[DFT (PBEsol)] (110)-oriented MnRhCoSi surface [F-43m, no. 216], 4.1 Å film: magnetization M = 1.2 μ_B/atom